Simulation summary

FeLi<sub>2</sub>MgO<sub>4</sub> (P2/c, monoclinic) / r²SCAN+U / total spin moment per formula unit 0.00 μB